Q: What does DFT-r2SCAN give for Sr2UO2N2 in #139?
A: The electron effective mass in the ab plane is 47 m_e.

Task: estimate the r2SCAN+rVV10 result for C16H17NO2S in #4.
Answer: conduction-band effective mass along b 2.4 m_e and electron effective mass along a direction 4° from [100] 12 m_e

Q: What does r2SCAN+rVV10 give for Na3DyCl6 in P21/c?
A: The electron effective mass along a direction 18° from [100] is 4.3 m_e, the electron effective mass along a direction 18° from the reciprocal axis c* is 9.0 m_e and the conduction-band effective mass along b is 11 m_e.

Task: estimate the r2SCAN+rVV10 result for In2Te3 in C2/m.
Answer: conduction-band effective mass along b 0.19 m_e, effective mass mn* for electrons 2° away from the c axis 0.36 m_e and me* (2° from a*) 1.3 m_e
In experiments on In2Te3 (F-43m), the electron mass is 0.7 m_e (300 K).

Task: estimate the r2SCAN+U result for CrW3(PO4)6 in #1.
Answer: effective mass of electrons at an angle of 17° to [10−1] 2.4 m_e, effective mass of electrons at an angle of 19° to [101] 5.2 m_e and effective electron mass at 4° to the b* axis 18 m_e

Task: estimate the r2SCAN+U result for LiFe2P3O10 in #11.
Answer: electron effective mass along a direction 17° from the reciprocal axis c* 15 m_e

Q: What does r2SCAN+U give for CdMnTeO6 in #163?
A: The electron effective mass in the ab plane is 2.3 m_e and the electron effective mass along [001] is 2.9 m_e.

Task: estimate the DFT-r2SCAN result for AcRh(AsO4)2 in C2/m.
Answer: conduction-band effective mass along b 0.87 m_e and effective mass of electrons at an angle of 4° to [10−1] 2.9 m_e

Task: estimate the DFT-r2SCAN result for Fr2CaH4 in #139.
Answer: electron effective mass in the ab plane 0.41 m_e and electron effective mass along [001] 6.8 m_e

Q: What does r2SCAN+U give for Cr2W3O12 in #148?
A: The electron effective mass in the ab plane is 15 m_e and the electron effective mass along [001] is 29 m_e.

Q: What does DFT-r2SCAN give for NaBa2Cu3O6 in #69?
A: The electron effective mass along [001] is 0.83 m_e and the conduction-band effective mass along b is 1.4 m_e.

Task: estimate the DFT-r2SCAN result for Mg2InTaO6 in #146.
Answer: electron effective mass in the ab plane 1.2 m_e and electron effective mass along [001] 1.1 m_e